FeGaO₄Zn [Imma, no. 74]
functional: r²SCAN
max. atomic moment: 3.93 μ_B
volume magnetization μ0M: 0.00 T
lowest energy among non-FM spin configurations, referenced to FM: -20 meV per magnetic atom

Ge₂O₅Pd₃ [Cmmm, no. 65]
functional: r²SCAN
max. atomic moment: 0.21 μ_B
volume magnetization μ0M: 0.00 T
absolute value of the spin polarization at EF: 0.00 %
lowest energy among non-FM spin configurations, referenced to FM: -6 meV per magnetic atom